Simulation summary

Within MACE-MPA-0 (machine-learned potential), NiAu2Zn in I-4m2 is found to have a cell volume V (8 atoms) of 122.2 Å³.
Within DFT (PBE), AlH3 in R-3c is found to have a unit cell volume (hexagonal axes) of 212.6 Å³ and a number of atoms in the cell of 24.
YTiIr2Al in I-4m2 was studied in HSE06 hybrid DFT, where its conventional cell volume (10 atoms) equals 183.0 Å³.
nitronium nitrate (N2O5) in P63/mmc was studied in PET-MAD-S 1.6+D3(BJ) (machine-learned potential), where its unit cell volume (14 atoms) equals 158.7 Å³.
IrPtNiSi3 in R3m was studied in SG4, where its volume of the unit cell (hexagonal axes) equals 263.2 Å³, its number of atoms in the cell equals 18 and its volume per atom equals 14.62 Å³.
Cd2Sb2O7 in Fd-3m, #227 was studied in r2SCAN meta-GGA, where its conventional cell volume equals 1095 Å³, its number of formula units Z equals 8 and its volume per atom equals 12.44 Å³.
SrLaGa3O7 in Cmm2, #35 was studied in r2SCAN meta-GGA, where its volume of the unit cell (48 atoms) equals 691.7 Å³.
Within HSE06 hybrid DFT, BaYLiAg in I4/mmm, #139 is found to have a volume of the unit cell of 485.9 Å³ and a number of atoms in the cell of 16.